At the r2SCAN level, V2RhC in R-3m shows a unit cell volume (hexagonal axes, Z = 3) of 136.6 Å³ and a volume per atom of 11.38 Å³.

At the PBEsol level, ScNbO4 in Pnc2 shows a cell volume V (Z = 2) of 138.5 Å³ and a volume per atom of 11.54 Å³.

At the EAM (force field) level, Cu2AuAl in Fm-3m shows a volume of the conventional unit cell (16 atoms) of 227.9 Å³ and a volume per atom of 14.24 Å³.

At the PBEsol level, BaSr7Zn4S12 in Pm shows a unit-cell volume of 568.0 Å³ and a number of formula units Z of 1.

At the HSE06 level, Ca6HfSe2S6 in Fm-3m shows a unit-cell volume (60 atoms) of 1506 Å³.

At the r2SCAN level, Nb3Cr8Si8 in Pnma shows a volume of the unit cell of 1014 Å³ and a number of atoms in the cell of 76.

According to r2SCAN+U, Fe13Mo3O24 in P-3m1 has a volume of the unit cell (40 atoms) of 448.0 Å³.

According to r2SCAN+U, PmNiO3 in Imma has a unit-cell volume (20 atoms) of 219.0 Å³.